Computed values

Formula, Space group, System, Functional, Remark, Result, lab value
Cs₂Co₂PtSe₄, "Fmmm, orthorhombic", -, r2SCAN+rVV10, -, largest on-site spin moment (sphere-integrated) 1.22 μB; avg. spin splitting (VBM − 1 eV to VBM) 0.112 eV; average spin splitting in the lowest 1 eV of unoccupied states 0.12 eV; energy change from the most favourable altermagnetic order to the most favourable competing order -0.1 meV per magnetic atom, -
VCo₃In₂, "P4/mmm, tetragonal", -, DFT (r2SCAN), -, In 5p electron count per atom (filled states) 2.5; centre of gravity of the occupied In 5p states with respect to the Fermi energy -3.98 eV, -
Ba₃InN, "C2/m, monoclinic", -, r2SCAN+rVV10, -, Ba 5p electron count per atom (filled states) 5.9; centre of gravity of the occupied Ba 5p states with respect to the Fermi energy -13.61 eV; In 5s electron count per atom (filled states) 1.7; centre of gravity of the occupied In 5s states with respect to the Fermi energy -4.83 eV; In 5p electron count per atom (filled states) 2.9; centre of gravity of the occupied In 5p states with respect to the Fermi energy -0.65 eV, -
LaYAu₂, "P4/mmm, tetragonal", -, DFT (r2SCAN), -, closest La–Au contact distance 3.19 Å; closest Y–Au contact distance 3.19 Å, -
melt-quenched amorphous Si₀.₆₉Y₀.₃₁O₀.₇₄N₀.₇₄, -, -, r2SCAN+rVV10, a learned potential made the glass; this method failed its lab check; its conductivities tend to be low, AF thermal conductivity at 100 K 0.390 W m-1 K-1; AF thermal conductivity at 150 K 0.563 W m-1 K-1; AF thermal conductivity at 200 K 0.690 W m-1 K-1; AF thermal conductivity at 250 K 0.784 W m-1 K-1; AF thermal conductivity at 400 K 0.949 W m-1 K-1; AF thermal conductivity at 500 K 1.01 W m-1 K-1, -
alpha-AlH₃, -, -, DFT (r2SCAN), -, cohesive energy 2.72 eV/atom, cohesive energy = 2.67 eV per atom
La4ZnGe3, Pmm2, -, DFT (r2SCAN), -, average QTAIM charge of La 1.24 e; average QTAIM charge of Zn -0.89 e; average QTAIM charge of Ge -1.35 e, -
Tm₄O₄(BO₃)Cl, "P2₁/c, monoclinic", S dopant on a Cl site, r2SCAN with HSE06 band edges, -, "zero-phonon line for electron capture in charge state 0 4.44 eV; relaxation energy E_rel (electron capture, initial charge 0) 1.15 eV; average phonon energy for electron capture in charge state 0 49 meV; lower bound on the Huang–Rhys factor S for electron capture in charge state 0 23.6; classical barrier height Eb for radiationless electron capture at defect charge 0 2.35 eV; free-to-bound emission peak (radiative electron capture, initial q = 0) 3.29 eV", -
GeO, Pmn21, holes, HSE06+SOC, -, largest ratio of power factor to scattering time at room temperature 6.8 ×10¹⁰ W/(m K² s); largest ratio of power factor to scattering time at 600 K 20 ×10¹⁰ W/(m K² s); largest ratio of power factor to scattering time at 900 K 37 ×10¹⁰ W/(m K² s), -
In₄BP₂As₃, "R3m, rhombohedral", -, DFT (r2SCAN), -, formation energy -0.14 eV/atom, -
Aurivillius-phase Bi₂W₂O₉, "Pbcn, orthorhombic", temperature: 600 K, DFT (r2SCAN), -, "κ_lat 1.5 W m-1 K-1; monoisotopic lattice thermal conductivity 1.5 W m-1 K-1; κ_lat (grain size 100 nm) 1.5 W m-1 K-1; phononic thermal diffusivity 0.53 mm²/s; volumetric heat capacity at constant volume 2.81 MJ/(m³ K); anharmonic linewidth/frequency (heat-capacity-weighted, %) 7.5", -
SrGeO3/LaAl0.75Sc0.25O3 on SrGeO3(001), -, -, a dielectric-dependent hybrid+SOC, this method failed a lab check: barrier for electrons, electron barrier from SrGeO₃ into LaAl₀.₇₅Sc₀.₂₅O₃ 3.104 eV, -
YMg₂Zn₂, "I4/mmm, tetragonal", -, DFT (r2SCAN), -, interband contribution to ε2 at 0.5 eV 53; interband contribution to ε2 at 0.75 eV 28; interband contribution to ε2 at 1 eV 13; interband contribution to ε2 at 1.25 eV 13; interband contribution to ε2 at 1.5 eV 20; interband contribution to ε2 at 2 eV 13, -
Ca₂CuO₃, "Immm, orthorhombic", "P dopant on an O site (next to 2 Cu), 1 out of 15", r2SCAN-L, doubtful: it includes the strain energy of another functional's geometry, substitutional energy 5.80 eV, -
HgSe, P3221, "+2.4% uniaxial strain along [1-100], other dimensions held", DFT-PBEsol, -, strain energy Es 1.891 meV/atom; uniaxial normal stress (compression negative) 0.987 GPa, -
C2/c Y2GeO5(10-1) on P21/c TaON(11-1), -, -, r2SCAN+rVV10, -, ideal work of separation (W_sep) 1.57 J/m²; minimum distance across the interface d_min 2.03 Å; interfacial dipole shift -0.844 eV, -